pentahydroborite (CaB2O(OH)6·2H2O) was studied in r2SCAN+rVV10, where its bulk modulus equals 51 GPa.
Within r²SCAN, Ni2Al (space group Pnma, No. 62) is found to have a bulk modulus of 191 GPa.
Within r²SCAN, Sc4Ni2PtZn (space group R-3m, No. 166) is found to have a bulk modulus of 112 GPa.
Sc3NbMn8 (space group P1, No. 1) was studied in r²SCAN, where its bulk modulus equals 68 GPa.
Within r²SCAN, TiTaWRu (space group P4mm, No. 99) is found to have a bulk modulus of 239 GPa.
Within r²SCAN, Y3Mg3PtCuGa (space group P-6) is found to have a bulk modulus of 70 GPa.
Within r²SCAN, YBi2WO8 (space group Cmmm, No. 65) is found to have a bulk modulus of 143 GPa.
BaSr2Cu4 (space group Immm, No. 71) was studied in PET-OMat-S (machine-learned potential), where its bulk modulus equals 30 GPa.
Li4B3C5 (space group Pmm2, No. 25) was studied in PBEsol, where its bulk modulus equals 169 GPa.
Re3CN (space group R-3m, No. 166) was studied in r²SCAN, where its bulk modulus equals 414 GPa.
Lu2CoRu3 (space group R-3m, No. 166) was studied in r²SCAN, where its bulk modulus equals 170 GPa.
Within SevenNet-0 (machine-learned potential), KTlLiRhF6 (space group F-43m, No. 216) is found to have a bulk modulus of 44 GPa.
YMgFe4 (space group F-43m, No. 216) was studied in r²SCAN, where its bulk modulus equals 95 GPa.
Nd3OsO7 (space group Cmcm) was studied in r²SCAN, where its bulk modulus equals 140 GPa.
Within PBEsol, ordered Rb0.5K0.5SbS2 (space group C2, No. 5) is found to have a bulk modulus of 16 GPa.
Within r²SCAN, Sr9W4O21 (space group R-3c) is found to have a bulk modulus of 84 GPa.